{"compound": "SnInSb", "space_group": "No. 156", "method": "DFT-PBEsol", "lowest zone-centre optic mode frequency (negative when imaginary) [1/cm]": 84.90}
{"compound": "M-type hexaferrite PbFe12O19", "method": "HSE06, corrected for spin-orbit coupling", "heat of formation [eV/atom]": -1.69}
{"compound": "IrO2(110) deposited on AuSn(10-11)", "method": "r²SCAN+rVV10", "separation work [J m⁻²]": 2.24, "shortest nearest-neighbor distance across the interface [angstrom]": 2.04, "contact potential Vc [eV]": 1.62}
{"compound": "MgFeSiO4", "space_group": "Pnma", "method": "r²SCAN+U", "shear elastic modulus [GPa]": 59, "Young's modulus of elasticity [GPa]": 155}
{"compound": "GaCu8", "space_group": "No. 139", "method": "DFT-r2SCAN", "shear elastic modulus [GPa]": 52.4, "Young's modulus of elasticity [GPa]": 141, "transverse contraction ratio": 0.35, "mass density [g/cm³]": 9.08, "K [GPa]": 157, "Ranganathan–Ostoja-Starzewski anisotropy index": 2.1}
{"compound": "Cs5AcO4", "space_group": "C2/m", "method": "r²SCAN+rVV10", "average Bader volume of Cs [Å^3]": 37.1, "average Bader volume of Ac [Å^3]": 22.8, "average Bader volume of O [Å^3]": 17.5}
{"compound": "Nb2TaO6", "space_group": "No. 136", "method": "DFT-r2SCAN", "imaginary dielectric function ε2 (interband only) at 0.5 eV": 29, "imaginary dielectric function ε2 (interband only) at 0.75 eV": 7.6, "imaginary dielectric function ε2 (interband only) at 1 eV": 1.9, "imaginary dielectric function ε2 (interband only) at 1.25 eV": 2.4, "imaginary dielectric function ε2 (interband only) at 1.5 eV": 3.7, "imaginary dielectric function ε2 (interband only) at 2 eV": 8.6}
{"compound": "AuAg2SbSe4", "space_group": "No. 82", "method": "r²SCAN+rVV10", "average volume per atom [Å^3/atom]": 26.9}
{"compound": "Ba4SSe3", "space_group": "P4/mmm", "method": "DFT-HSE06", "heat of formation [eV/atom]": -2.29}
{"compound": "Cu2CdSiS4", "space_group": "Pmn21", "system": "Bi substituting for Cu, 25% Bi", "measured": "undoped Cu2CdSiS4 (orthorhombic, Pmn21): band gap 2.45 eV", "method": "HSE03", "calculated widest band gap in the vicinity of the Fermi level [eV]": 0.686, "calculated E_LUMO − E_HOMO [eV]": 0.686}
{"compound": "Ga2MgSiAs4", "space_group": "No. 121", "system": "missing Ga atom, in the growth limit that most favours this defect", "method": "r²SCAN with HSE06 band edges", "remark": "further charges may be stable", "formation energy E_f of the defect with charge -3 for a Fermi level at the top of the valence band [eV]": 5.07}
{"compound": "Sn3Zr5P", "space_group": "No. 193", "system": "119Sn Mössbauer parameters", "method": "DFT-r2SCAN", "Sn IS vs. CaSnO3 or SnO2 [mm/s]": 1.71, "Sn Mössbauer ΔEQ [mm/s]": 1.19, "EFG tensor eigenvalue Vzz for Sn [×10²¹ V/m²]": -12.6, "asymmetry parameter of the electric field gradient at Sn": 0.94}